Within DFT (r2SCAN), ordered LuIn0.125Al0.875O3 [P-1] is found to have a volume of the unit cell (40 atoms) of 410.8 Å³.
Within CHGNet 0.3.0 (machine-learned potential), cubic TiBaO3 is found to have a volume of the unit cell (Z = 1) of 65.75 Å³.
Within DFT (r2SCAN), PtFe3 [P63/mmc] is found to have a volume of the unit cell of 106.0 Å³ and a number of formula units Z of 2.
IrF3 [R-3c] was studied in DFT (PBEsol), where its volume of the unit cell (hexagonal axes) equals 290.8 Å³ and its number of formula units Z equals 6.
Within DFT (LDA), hexagonal GeSb4Te7 is found to have a volume of the unit cell of 360.0 Å³ and a number of formula units Z of 1.
Within HSE06+D3, BiO2 [C2/c] is found to have a volume of the unit cell (24 atoms) of 327.4 Å³.
Within rev-vdW-DF2, VWS2Se2 [P3m1] is found to have a volume of the unit cell (6 atoms) of 111.3 Å³.
ScCl3 [R-3] was studied in r²SCAN+rVV10, where its volume of the unit cell (hexagonal axes) equals 613.2 Å³ and its number of formula units Z equals 6.
ordered Cd0.75Mg0.25S0.75Se0.25 [P4/mmm] was studied in DFT (r2SCAN), where its volume of the unit cell equals 163.8 Å³ and its number of atoms in the cell equals 8.
CeVO4Cl [C2/m] was studied in r²SCAN+U, where its volume of the unit cell equals 465.1 Å³ and its number of formula units Z equals 4.
Co3F8 [P2] was studied in r²SCAN+U, where its volume of the unit cell equals 134.3 Å³ and its number of atoms in the cell equals 11.
LaB3C3 [R3m] was studied in DFT (PBEsol), where its volume of the unit cell (hexagonal axes) equals 205.9 Å³, its number of formula units Z equals 3 and its volume per atom equals 9.806 Å³.
Within DFT (LDA), Bi3Sc4Te [Cmmm] is found to have a volume of the unit cell (Z = 2) of 399.2 Å³.
Within DFT (PBEsol), LiZr [Pm-3m] is found to have a volume of the unit cell (2 atoms) of 36.63 Å³ and a volume per atom of 18.32 Å³.
Within DFT (r2SCAN), V3CAs [Cmcm] is found to have a volume of the unit cell (20 atoms) of 239.6 Å³ and a volume per atom of 11.98 Å³.
cubic Pb2Sb2O7 was studied in PET-MAD-S 1.6 (machine-learned potential), where its volume of the unit cell (88 atoms) equals 1236 Å³.
AgIrCa2 [P4/mmm] was studied in DFT (r2SCAN), where its volume of the unit cell equals 88.12 Å³, its number of atoms in the cell equals 4 and its volume per atom equals 22.03 Å³.
Within DFT (PBEsol), HfSiTe [P4/nmm] is found to have a volume of the unit cell of 125.9 Å³, a number of atoms in the cell of 6 and a volume per atom of 20.98 Å³.
PdSc3 [Immm] was studied in DFT (r2SCAN), where its volume of the unit cell equals 168.8 Å³, its number of atoms in the cell equals 8 and its volume per atom equals 21.10 Å³.
Within HSE12s, SmLa2O4Cl [P4/mmm] is found to have a volume of the unit cell (8 atoms) of 149.9 Å³.
Co3CrTe4 [P-43m] was studied in DFT (PBEsol), where its volume of the unit cell (Z = 1) equals 168.5 Å³.
NbGeO4 [Cmmm] was studied in DFT (r2SCAN), where its volume of the unit cell equals 126.7 Å³ and its number of formula units Z equals 2.
Within PET-MAD-S 1.6 (machine-learned potential), ordered KMg0.5Zn0.5F3 [Fm-3m] is found to have a volume of the unit cell of 515.3 Å³, a number of atoms in the cell of 40 and a volume per atom of 12.88 Å³.
Within DFT (r2SCAN), Sc3CsTe4 [P-3m1] is found to have a volume of the unit cell (Z = 1) of 248.5 Å³.
Ni2Co2GeSi3 [Pm] was studied in RPBE, where its volume of the unit cell equals 101.9 Å³ and its number of formula units Z equals 1.
Within MACE-MPA-0 (machine-learned potential), CsTiO6Cl [P312] is found to have a volume of the unit cell of 147.9 Å³ and a number of atoms in the cell of 9.
Within PET-OMat-S (machine-learned potential), Mg4STe3 [Pmn21] is found to have a volume of the unit cell of 499.0 Å³, a number of formula units Z of 2 and a volume per atom of 31.19 Å³.
Cd3Hg2Te5 [I-4m2] was studied in DFT (PBEsol), where its volume of the unit cell equals 687.6 Å³ and its number of formula units Z equals 2.
LiNaHSiB3O8 [P21/c] was studied in PBEsol, at 300 K with vibrations, on the crystal relaxed again in that, where its volume of the unit cell (Z = 4) equals 608.4 Å³.
RuNiCo2 [P4/mmm] was studied in PET-OMat-S (machine-learned potential), where its volume of the unit cell (Z = 1) equals 46.87 Å³.
Within DFT (r2SCAN), natrite (Na2CO3) is found to have a volume of the unit cell of 269.5 Å³ and a number of formula units Z of 4.
HfTa2Si6 [C222] was studied in PET-OMat-S (machine-learned potential), where its volume of the unit cell (18 atoms) equals 273.3 Å³.